orthorhombic tungsten monoboride, rhenium on the tungsten site, 1 in 14; r²SCAN; substitution energy 0.56 eV
CaMg4Ag2 (P42/mnm), (001) surface, 9.1 Å film; GGA-PBEsol; work function 3.56 eV